First-principles data

Compound	Symmetry	Method	Result
tetragonal Sn2In5Ca	P4/mmm, tetragonal	r2SCAN	cell volume V 211.5 Å³; number of atoms in the cell 8
In2S2Se	R-3m	PET-OMat-S+D3(BJ) (machine-learned potential)	unit cell volume (hexagonal axes, Z = 3) 345.6 Å³
Nb3GaSi	Cmmm	r2SCAN	volume of the unit cell (Z = 4) 326.0 Å³
Nb2TiMo	F-43m	MS-PBEl	unit cell volume (Z = 4) 269.5 Å³
orthorhombic Pb2Co3Ir3Mn3Si	Imm2, orthorhombic	HSE06	cell volume (24 atoms) 355.9 Å³; volume per atom 14.83 Å³
trigonal Al2Y2La2O9	P3m1, trigonal	r2SCAN	conventional cell volume (Z = 1) 195.7 Å³
Ag2CoSn	Pmm2	PBE	volume of the unit cell 139.9 Å³; number of atoms in the cell 8
trigonal Co9FeIn2N3	P-3m1, trigonal	r2SCAN	volume of the unit cell (15 atoms) 163.3 Å³
rhombohedral As2TeSe2	R-3m, rhombohedral	r2SCAN+rVV10	unit-cell volume (hexagonal axes) 369.9 Å³; number of atoms in the cell 15
tetragonal AlGa4PAs4	I-4m2, tetragonal	PBE+D3	unit cell volume (20 atoms) 459.8 Å³; volume per atom 22.99 Å³
rhombohedral BiScBa2O6	R-3, rhombohedral	optPBE-vdW	conventional cell volume (hexagonal axes, 30 atoms) 456.9 Å³; volume per atom 15.23 Å³
orthorhombic FeMnCsF6	Imma, orthorhombic	r2SCAN+U	volume of the conventional unit cell (36 atoms) 596.5 Å³
monoclinic KSbSe2	C2/c, monoclinic	r2SCAN	cell volume (Z = 4) 536.6 Å³; volume per atom 33.54 Å³
tetragonal CdAgRbSe2	I-4m2, tetragonal	HSE06	unit cell volume 282.3 Å³; number of formula units Z 2; volume per atom 28.23 Å³
orthorhombic TiZrO4	Pmmm, orthorhombic	SevenNet-0 (machine-learned potential)	volume of the conventional unit cell 144.7 Å³; number of atoms in the cell 12
orthorhombic InZn2PSe2	Imm2, orthorhombic	r2SCAN+rVV10	unit cell volume (Z = 2) 282.2 Å³
tetragonal HgSr2N2	I4/mmm, tetragonal	r2SCAN	unit cell volume 203.8 Å³; number of formula units Z 2
trigonal HfSc2MgO6	P-3m1, trigonal	r2SCAN	unit cell volume 121.6 Å³; number of formula units Z 1
monoclinic Rh3Te4	C2/m, monoclinic	r2SCAN	unit cell volume 310.9 Å³; number of formula units Z 2
trigonal Ir2Sr3BaO9	P-3m1, trigonal	r2SCAN	unit-cell volume 234.0 Å³; number of atoms in the cell 15
monoclinic Sn3Si2Ge	Cm, monoclinic	HISS	conventional cell volume 323.7 Å³; number of atoms in the cell 12; volume per atom 26.97 Å³
monoclinic In3AsS3	Cm, monoclinic	r2SCAN+D4	cell volume (Z = 2) 386.0 Å³
rhombohedral RhNaS2	R-3m, rhombohedral	r2SCAN	cell volume V (hexagonal axes, 12 atoms) 211.7 Å³
monoclinic AuMgKSe2	P2/c, monoclinic	PBEsol	cell volume V (Z = 2) 267.9 Å³; volume per atom 26.79 Å³
cubic ZrSrO3	Pm-3m, cubic	WC	volume of the unit cell (5 atoms) 70.89 Å³; volume per atom 14.18 Å³
orthorhombic ScCdCsSeS2	Cmc21, orthorhombic	HSE06	unit cell volume 677.5 Å³; number of atoms in the cell 24; volume per atom 28.23 Å³
tetragonal NbSnGe2	P-4m2, tetragonal	MACE-MPA-0 (machine-learned potential)	volume of the conventional unit cell (4 atoms) 110.8 Å³; volume per atom 27.70 Å³
TiTa2Si2	P4/mbm	PBEsol	conventional cell volume 151.6 Å³; number of atoms in the cell 10; volume per atom 15.16 Å³
hexagonal BeSr2SiH2	P63/mmc, hexagonal	r2SCAN+rVV10	unit-cell volume (12 atoms) 226.3 Å³
trigonal Mo2SSe2Te	P3m1, trigonal	r2SCAN+rVV10	cell volume 124.8 Å³; number of formula units Z 1
hexagonal NaSe	P-62m, hexagonal	HSE06	conventional cell volume 315.8 Å³; number of atoms in the cell 12
rhombohedral ZnHg2PbSe4	R3m, rhombohedral	PET-OMAD-S (machine-learned potential)	volume of the conventional unit cell (hexagonal axes, 24 atoms) 696.7 Å³